Simulation summary

MS2 predicts that tetragonal bismuth(III) oxybromide has a volume of the unit cell of 131.9 Å³ and a number of formula units Z of 2.
r²SCAN predicts that Sc4Hf4Hg3PbB12 (P3m1) has a unit cell volume (24 atoms) of 315.6 Å³ and a volume per atom of 13.15 Å³.
LDA gives MgSn2Br6 (P-31m) a unit-cell volume of 264.9 Å³ and a number of formula units Z of 1.
r2SCAN+rVV10 gives Cs3Rb3Te2Se4 (P-62m) a unit cell volume (Z = 1) of 526.2 Å³.